According to HSE06, Ga2Si2S5O (Cm, No. 8) has a mean distance from the Ga site to its first shell of neighbours of 2.109 Å.